DFT results

PoSiZr in No. 129 by time-dependent r2SCAN => energy loss at the strongest EEL peak by time-dependent density functional theory 17.5 eV